DFT results

intermetallic Sc$_{4}$HfZrCo$_{6}$ [I4/mmm] by PBEsol → cell volume 358.3 Å³, number of formula units Z 2, volume per atom 14.93 Å³